Simulation summary

## C₁₄H₂₄N₆Rb₂ (space group P-1, no. 2)
r²SCAN+rVV10 results
rate of change of the band gap with pressure: -26.3 meV/GPa
calculated bandgap volume deformation potential αV: 0.42 eV
calculated volume deformation potential of the minimum direct band gap: 0.46 eV
bulk modulus of elasticity: 16.2 GPa

## safflorite (CoAs₂) (space group Pnnm, no. 58)
HSE06+SOC results
intrinsic c-axis thermopower at 300 K: -3 μV/K
intrinsic c-axis thermopower at 600 K: -6 μV/K
intrinsic c-axis thermopower at 900 K: -9 μV/K

## cubic GaN (110)/GaAs (110)
r²SCAN+rVV10 results
separation work: 1.39 J/m^2
minimum interfacial distance: 1.94 Å
interfacial dipole: -0.238 eV

## ScZr₄ (space group I4/m, no. 87)
DFT (r2SCAN) results
interband ε2 averaged over 800–2500 nm: 40

## LaYScAlO6 (space group R3)
LDA (VWN) results
calculated minimum direct band gap: 4.471 eV

## MgTaN₂ (space group R-3m, no. 166)
DFT (r2SCAN) results
shear modulus μ: 165 GPa
elastic modulus: 402 GPa

## Sr₂VS₄ (space group Pnn2, no. 34)
r²SCAN+rVV10 results
incompressibility: 40 GPa

## OsTi gate electrode on a-Al₂O₃
DFT (r2SCAN) results
remark: a learned potential made the glass
vacuum work function of the electrode cleaved from the insulator: 3.47 eV
work of separation W_sep without relaxation: 3.50 J/m^2

## BiOCl (space group P4/nmm, no. 129)
r²SCAN+rVV10 results
E_exf: 25.6 meV Å⁻²
exfoliation energy: 64 meV per atom
monolayer ionization energy: 7.71 eV

## NiScInTe₃ (space group Cmcm, no. 63)
r²SCAN+rVV10 results
formation energy per atom: -0.7 eV per atom

## Ta₄CoP (space group P4/mcc, no. 124)
PBEsol+SOC results
electrical resistivity along the a axis at 300 K: 160 μΩ-cm
resistivity ρc at T = 300 K: 130 μΩ-cm

## crystalline Ti3MoN4 on amorphous ZrO2 with 4.5 O/nm² between them
r²SCAN with HSE06 band edges results
remark: a learned potential made the glass; doubtful
EF − Ev at the interface: 2.995 eV

## Cr₂VI₆ (space group C2/m, no. 12)
r²SCAN+U+rVV10 results
ΔE_hull: 15 meV per atom
ρ: 5.07 g cm⁻³
heat of formation with spin-orbit effects included: -0.605 eV per atom

## LaZrZn₂Sb₂ (space group P-3m1, no. 164)
DFT (r2SCAN) results
ρ: 7.122 g cm⁻³
mean nearest-neighbor separation: 2.779 Å
cell length a: 4.320 Å
lattice constant c: 8.722 Å
mean distance between the zinc site and the 7 closest atoms: 2.882 Å

## Ba₄CoCuO₆ (space group C2/m, no. 12)
DFT-PBEsol results
magnetic moment: 0.2 μB/atom

## Mg2NiIr (space group P4/mmm)
DFT (r2SCAN) results
Ni 3d partial density of states at the Fermi level per eV per Ni atom: 0.55
Ir 5d partial density of states at the Fermi level per eV per Ir atom: 0.36

## Ca₂Ir₄LiSi₃ (space group P-4m2, no. 115)
DFT (r2SCAN) results
C33: 209.3 GPa
C44: 56.95 GPa
Poisson's ratio (Voigt–Reuss–Hill average): 0.317
longitudinal acoustic velocity (polycrystalline average): 4.967 km/s
transverse acoustic velocity vT in polycrystalline form: 2.570 km/s
Debye temperature derived from elastic moduli: 336.2 K

## Al4Cr2O9 (space group P-3c1)
r²SCAN+U results
mean force-constant self-term for Al: 318 N/m
mean force-constant self-term for Cr: 414 N/m
mean force-constant self-term for O: 285 N/m

## Li₅AlCl₈ (space group Cmmm, no. 65)
DFT (r2SCAN) results
formation energy per atom: -2.0 eV per atom

## BaIn₂ (space group Fd-3m, no. 227)
DFT (r2SCAN) results
calculated E_gap: 0.0 eV

## AgCo₄ (space group I4/m, no. 87), +3% equibiaxial strain in (001)
DFT (r2SCAN) results
average DOS within approximately ±0.2 eV of the Fermi level: 0.792 states/eV per atom
spin polarization P close to the Fermi level: -68.76 %
maximum local spin moment: 1.905 Bohr magnetons

## RbSiH (space group P21/m)
r²SCAN+rVV10 results
V/N: 24 Å^3/atom

## NbIrCuGa (space group F-43m, no. 216)
hybrid DFT (HSE06) results
calculated Eg (direct): 1.60 eV
calculated band gap with SOC: 0.76 eV
calculated direct gap Eg,dir with spin-orbit coupling included: 1.45 eV

## ThReB4 (space group Cmmm), holes
r²SCAN+SOC results
remark: The undoped crystal's own electrons and holes change the coefficient by 10 μV/K or more up to 10²¹ per cm³ at 300 K, up to 10²¹ at 600 K and up to 10²¹ at 900 K, and the second set's often at heavier doping and lower temperature too. Those values, of which some even have their sign reversed, hang on the overlap, and on giving electrons and holes the same relaxation time. r2SCAN can close a real gap. HSE06 gives these bands no gap
thermopower S with 1e+18 carriers/cm³ at 600 K: -10 μV/K
thermopower S with 1e+19 carriers/cm³ at 600 K: -10 μV/K
thermopower S with 1e+20 carriers/cm³ at 600 K: -11 μV/K
thermopower S with 1e+21 carriers/cm³ at 600 K: -12 μV/K

## C2/m NbSb2(10-1) on P63/mmc MoS2(0001)
r²SCAN+rVV10 results
remark: this method failed a lab check: work of separation
separation work: 0.311 J/m^2

## Ge-Se-Te-Sb glass (22 at.% Se, 22 at.% Te and 7 at.% Sb, balance Ge)
r²SCAN with HSE06's shift results
remark: a learned potential made the glass
refractive index (1550 nm): 4.295

## Ag₃TaF₈ (space group C222, no. 21)
r²SCAN+rVV10 shifted to the HSE06 gap results
a-axis refractive index at 589 nm: 1.64
b-axis refractive index at 589 nm: 1.65
index of refraction along c at a wavelength of 589 nm: 1.68

## Li₆Pd₅As (space group P2/m, no. 10)
DFT (r2SCAN) results
magnetic moment: 0.0 μB/atom

## Sr2Ag2Au4Al (space group I4/mmm)
DFT (r2SCAN) results
free-carrier plasma energy without interband screening: 5.92 eV
lowest unscreened intraband plasma energy over electric-field directions: 5.45 eV
lowest plasmon energy ħω_pl: 9.93 eV
−Re(ε)/Im(ε) at a wavelength of 633 nm: 0.62
solar absorptance at zero transmittance: 28 %
fraction of daylight transmitted by a 10-nm-thick film: 31 %

## Hf2BBi (space group P63/mmc), interstitial C
DFT (r2SCAN) results
remark: with the framework broken
interstitial carbon binding energy: -1.16 eV

## C₁₀H₁₂N₂O₆SZn (space group C2/c, no. 15)
r²SCAN+rVV10 results
stiffness coefficient c44: 6.8 GPa
stiffness coefficient c55: 3.8 GPa
stiffness coefficient c66: 6.1 GPa
stiffness coefficient c15: -0.5 GPa
stiffness coefficient c25: -0.7 GPa
stiffness coefficient c35: -7.4 GPa

## LiK2Rb2F5 (space group C2/m)
DFT (r2SCAN) results
electron effective mass m*: 0.56 mₑ